Formula; Symmetry; Method; Remark; Hole mass (harmonic mean over directions) [m_e]
K2PdSe2; Cmc21; r2SCAN+D3(BJ)-ATM; doubtful; 1.608
ordered Cd0.25Hg0.5Zn0.25S0.25Te0.75; Amm2; TASK; doubtful: the gap is so narrow that the bands may be inverted; 0.110